Simulation summary

1. AgHg2GaTe4 (space group I-42m): r2SCAN+rVV10 bulk-to-shear modulus ratio 3.06, longitudinal wave velocity 3.08 km/s, vt 1.47 km/s, mean sound velocity vm 1.65 km/s, T_Debye 154 K, theoretical minimum κL 0.33 W/m-K
2. AgAuZn6 (space group P-6m2): DFT (r2SCAN) (remark: metallic, and in good metals electrons carry most of the heat) bulk-to-shear modulus ratio 2.61, longitudinal wave velocity 4.13 km/s, vt 2.08 km/s, mean sound velocity vm 2.33 km/s, T_Debye 282 K, theoretical minimum κL 0.76 W/m-K
3. CoCr(PO4)2 (space group P2_1/m): r2SCAN+U bulk-to-shear modulus ratio 1.21, longitudinal wave velocity 6.52 km/s, vt 4.09 km/s, mean sound velocity vm 4.50 km/s, T_Debye 604 K, theoretical minimum κL 1.7 W/m-K
4. Zr2NbZn (space group P4/mmm): DFT (r2SCAN) (remark: metallic, and in good metals electrons carry most of the heat) bulk-to-shear modulus ratio 3.50, longitudinal wave velocity 4.57 km/s, vt 2.08 km/s, mean sound velocity vm 2.35 km/s, T_Debye 260 K, theoretical minimum κL 0.67 W/m-K
5. NbZnGa (space group Amm2): DFT (r2SCAN) (remark: metallic, and in good metals electrons carry most of the heat) bulk-to-shear modulus ratio 1.58, longitudinal wave velocity 5.90 km/s, vt 3.46 km/s, mean sound velocity vm 3.83 km/s, T_Debye 463 K, theoretical minimum κL 1.2 W/m-K
6. TaNbRuPt (space group Pmmm): DFT (r2SCAN) (remark: metallic, and in good metals electrons carry most of the heat) bulk-to-shear modulus ratio 2.67, longitudinal wave velocity 5.10 km/s, vt 2.55 km/s, mean sound velocity vm 2.86 km/s, T_Debye 338 K, theoretical minimum κL 0.90 W/m-K
7. Ba5TaN4F2 (space group Amm2): DFT (r2SCAN) bulk-to-shear modulus ratio 2.66, longitudinal wave velocity 3.85 km/s, vt 1.93 km/s, mean sound velocity vm 2.16 km/s, T_Debye 230 K, theoretical minimum κL 0.55 W/m-K
8. Y2VGa6 (space group P-3m1): DFT (r2SCAN) (remark: metallic, and in good metals electrons carry most of the heat) bulk-to-shear modulus ratio 1.83, longitudinal wave velocity 4.83 km/s, vt 2.72 km/s, mean sound velocity vm 3.03 km/s, T_Debye 340 K, theoretical minimum κL 0.81 W/m-K